Calculated properties

## PdCoAs$_6$ [C2/m]
MACE-MPA-0 (machine-learned potential) results
conventional cell volume (32 atoms): 614.8 Å³

## CO$_2$ [Cc]
TM results
conventional cell volume: 188.2 Å³
number of atoms in the cell: 24